Simulation summary

r²SCAN+U run on orthorhombic VCsOF3 [Pbam] finished: root mean square displacement (RMSD) of O along the crystallographic a axis at 298 K = 0.119 angstrom, rms displacement of O along the b axis at 298 K = 0.169 angstrom, root-mean-square displacement of oxygen along the c axis at 298 K = 0.172 angstrom, root mean square displacement (RMSD) of F along the crystallographic a axis at 298 K = 0.141 angstrom, rms displacement of F along the b axis at 298 K = 0.149 angstrom, root-mean-square displacement of fluorine along the c axis at 298 K = 0.126 angstrom
r²SCAN run on LaRhSi2 [Cmcm] finished: root mean square displacement (RMSD) of Si along the crystallographic a axis at 298 K = 0.102 angstrom, rms displacement of Si along the b axis at 298 K = 0.079 angstrom, root-mean-square displacement of silicon along the c axis at 298 K = 0.090 angstrom
r²SCAN run on monoclinic CaSbF5 [P21/c] finished: root mean square displacement (RMSD) of Ca along the crystallographic a axis at 298 K = 0.117 angstrom, rms displacement of Ca along the b axis at 298 K = 0.120 angstrom, root-mean-square displacement of calcium along the c axis at 298 K = 0.101 angstrom, root mean square displacement (RMSD) of Sb along the crystallographic a axis at 298 K = 0.114 angstrom, rms displacement of Sb along the b axis at 298 K = 0.097 angstrom, root-mean-square displacement of antimony along the c axis at 298 K = 0.097 angstrom
r²SCAN run on H-LaBO3 finished: root mean square displacement (RMSD) of O along the crystallographic a axis at 298 K = 0.095 angstrom, rms displacement of O along the b axis at 298 K = 0.097 angstrom, root-mean-square displacement of oxygen along the c axis at 298 K = 0.122 angstrom
r²SCAN+U run on rhombohedral Mo2VCrO6 [R3] finished: root-mean-square displacement of oxygen along the c axis at 298 K = 0.072 angstrom, u_rms,⊥c(O, 298 K) = 0.068 angstrom
r²SCAN run on rhombohedral BiY3Li4Se8 [R-3m] finished: root-mean-square displacement of selenium along the c axis at 298 K = 0.100 angstrom, u_rms,⊥c(Se, 298 K) = 0.099 angstrom
r²SCAN run on wurtzite-derived ZnSiN2 finished: root mean square displacement (RMSD) of N along the crystallographic a axis at 298 K = 0.060 angstrom, rms displacement of N along the b axis at 298 K = 0.059 angstrom, root-mean-square displacement of nitrogen along the c axis at 298 K = 0.059 angstrom
r²SCAN+U run on monoclinic CrTlP2O7 [P21/c] finished: root mean square displacement (RMSD) of P along the crystallographic a axis at 298 K = 0.069 angstrom, rms displacement of P along the b axis at 298 K = 0.069 angstrom, root-mean-square displacement of phosphorus along the c axis at 298 K = 0.067 angstrom, root mean square displacement (RMSD) of O along the crystallographic a axis at 298 K = 0.095 angstrom, rms displacement of O along the b axis at 298 K = 0.099 angstrom, root-mean-square displacement of oxygen along the c axis at 298 K = 0.100 angstrom
r²SCAN+rVV10 run on orthorhombic BiCu3O8Se2I [Pmmn] finished: root mean square displacement (RMSD) of O along the crystallographic a axis at 298 K = 0.123 angstrom, rms displacement of O along the b axis at 298 K = 0.115 angstrom, root-mean-square displacement of oxygen along the c axis at 298 K = 0.108 angstrom
r²SCAN+U run on BaCaMn2O5 [P4/mmm] finished: root-mean-square displacement of oxygen along the c axis at 298 K = 0.090 angstrom, u_rms,⊥c(O, 298 K) = 0.073 angstrom
r²SCAN+U run on triclinic VCoO3 [P-1] finished: root mean square displacement (RMSD) of O along the crystallographic a axis at 298 K = 0.070 angstrom, rms displacement of O along the b axis at 298 K = 0.072 angstrom, root-mean-square displacement of oxygen along the c axis at 298 K = 0.076 angstrom
r²SCAN+rVV10 run on Sr2CaBiN [P4/mmm] finished: root-mean-square displacement of nitrogen along the c axis at 298 K = 0.089 angstrom, u_rms,⊥c(N, 298 K) = 0.085 angstrom